Simulation summary

With r²SCAN, we obtain for RhFe3Hf4 (space group No. 123) a cell volume per atom of 15.9 A^3/atom.